Computed values

Compound  Space group  Functional  Remark  Result
CuLaOSe  P4/nmm  SevenNet-0 (machine-learned potential)  -  unit cell volume 146.9 Å³; number of atoms in the cell 8
CaCH2O3Cl  C2/m  PET-MAD-S 1.6 (machine-learned potential)  -  conventional cell volume (32 atoms) 378.9 Å³
AlB2-type MoB2  -  GGA-PBEsol  -  volume of the unit cell 25.87 Å³; number of atoms in the cell 3
LaRhGe3  I4mm  WC  -  cell volume V 197.3 Å³; number of formula units Z 2
SiSn  F-43m  r²SCAN  -  conventional cell volume (8 atoms) 217.7 Å³
FeMnLa2O6  P4/mmm  GGA-PBE  -  conventional cell volume 116.9 Å³; number of formula units Z 1
In2Pt4Y  I4/mmm  r²SCAN  -  conventional cell volume 261.8 Å³; number of formula units Z 2
HgCaI2  R-3m  r²SCAN  doubtful: it relaxed to a cell whose proportions differ from the given one's by over 8%  volume of the unit cell (hexagonal axes, Z = 3) 520.8 Å³
Fe2Si  Cmcm  r²SCAN  -  cell volume 138.2 Å³; number of formula units Z 4
Pd2SrBaP2  P-3m1  r²SCAN  -  conventional cell volume 139.2 Å³; number of atoms in the cell 6; volume per atom 23.20 Å³
Ti3Hf2N5  C2/m  WC  -  volume of the unit cell 206.6 Å³; number of atoms in the cell 20
Sn2ZnLu  P4/nmm  HSE06  -  unit-cell volume (8 atoms) 180.5 Å³
BeZnTe2  I-42d  r²SCANh  -  unit cell volume (16 atoms) 406.1 Å³
TiAgAl  P63/mmc  GGA-PBEsol  -  unit cell volume (Z = 2) 96.93 Å³
VScP  Pnma  r²SCAN  -  volume of the conventional unit cell 182.3 Å³; number of formula units Z 4; volume per atom 15.19 Å³
TiCdCSe  Pmm2  GGA-PBE  -  unit-cell volume (Z = 1) 80.55 Å³; volume per atom 20.14 Å³
BiLaOSe2  R-3m  r²SCAN+rVV10  -  cell volume (hexagonal axes, 30 atoms) 747.3 Å³; volume per atom 24.91 Å³
PbO  P63mc  LDA  -  unit cell volume (8 atoms) 158.3 Å³
MoNb  Pm-3m  GGA-PBE  -  conventional cell volume (Z = 1) 33.53 Å³
Nb2WSi3Ge3  C2  r²SCAN+SOC  -  unit cell volume 269.0 Å³; number of formula units Z 2; volume per atom 14.95 Å³
BiRb3F6  R3  SCAN+rVV10  -  conventional cell volume (hexagonal axes) 632.1 Å³; number of atoms in the cell 30; volume per atom 21.07 Å³
GaYN2  Pmc21  PET-OMAD-S+D3(BJ) (machine-learned potential)  -  volume of the unit cell (Z = 2) 111.5 Å³
Ni2CuAl  P4/mmm  r²SCAN+rVV10  -  unit cell volume (4 atoms) 44.42 Å³; volume per atom 11.11 Å³
Ni4Yb2As3P  Amm2  HSE06  -  unit cell volume 311.1 Å³; number of formula units Z 2; volume per atom 15.56 Å³